First-principles data

## Sr3W2O9 [C2/c], H at an interstitial site
r²SCAN with HSE06 band edges results
zero-phonon transition energy for hole capture by the q = 0 defect: 3.68 eV
reorganisation energy λ for hole capture by a centre of charge 0: 0.92 eV
mean phonon energy ħω for hole capture at q = 0: 83 meV
lower-bound estimate of the Huang–Rhys parameter S for hole trapping in charge state 0: 11.1
classical barrier height E_b for nonradiative h⁺ capture at q = 0: 2.05 eV
emission maximum assuming radiative hole capture by a center of charge 0: 2.76 eV

## Ba6MgLi [I4/mmm]
PET-OMat-S (machine-learned potential) results
average volume per atom: 53.3 Å³ per atom

## BaSrAg2P2 [P-3m1]
r²SCAN and r²SCAN+rVV10 results
optical permittivity ε_opt: 10.9
ionic contribution to the dielectric constant: 10.4
refr. index: 3.30
optical birefringence: 0.646
electronic zero-frequency reflectivity R(0): 0.286
electronic part of the polarisability (α_el): 26.7 Å³ per formula unit

## MgYAu2 [P4/mmm], (110) surface, 4.8 Å film
DFT-r2SCAN results
mean NN distance: 2.836 Å
height difference between the highest and lowest nuclei in the film: 2.593 Å
closest atom–atom distance: 2.793 Å

## Cu2ZnGeTe4 [I-42m]
r²SCAN+rVV10 results
elastic compliance sum S11 + S12 at 0 K: 14.5 1/TPa
elastic compliance S13 at 0 K: -8.49 1/TPa
elastic compliance S33 at 0 K: 22.9 1/TPa

## La2CuPN [P2_1/m]
DFT-r2SCAN results
11 component of the elastic stiffness tensor in Voigt notation: 151 GPa
12 component of the elastic stiffness tensor in Voigt notation: 60.9 GPa
13 component of the elastic stiffness tensor in Voigt notation: 65.5 GPa
22 component of the elastic stiffness tensor in Voigt notation: 192 GPa
23 component of the elastic stiffness tensor in Voigt notation: 65.9 GPa
33 component of the elastic stiffness tensor in Voigt notation: 156 GPa

## NbRu5Si4 [P4/mmm]
DFT-r2SCAN results
electric field gradient V_zz at Nb: 3.19 ×10²¹ V/m²
EFG asymmetry parameter η at the Nb site: 0.00
modulus of the niobium nuclear quadrupole coupling e²Qq/h: 24.6 MHz
frequency of the uppermost Nb NQR line: 4.11 MHz

## cryolite-type Na3ScCl6
DFT-r2SCAN results
c_v at 298 K: 0.723 J/g·K

## ScZr3Sn2C2 [P3m1]
PBEsol+SOC results
resistivity ρ at 300 K: 21.0 μΩ cm

## Ca2Rh3PtGe4 [P-4m2]
DFT-r2SCAN results
DOS(E_F): 0.57 per eV per atom

## Sc5Co [C2/m]
DFT-r2SCAN results
11 component of the elastic stiffness tensor in Voigt notation: 123 GPa
12 component of the elastic stiffness tensor in Voigt notation: 32.4 GPa
13 component of the elastic stiffness tensor in Voigt notation: 27.7 GPa
22 component of the elastic stiffness tensor in Voigt notation: 128 GPa
23 component of the elastic stiffness tensor in Voigt notation: 39.2 GPa
33 component of the elastic stiffness tensor in Voigt notation: 99.6 GPa

## NiAsO4 [I41md]
r²SCAN+U results
energy above the convex hull: 104 meV atom⁻¹
mass per unit volume: 5.85 g cm⁻³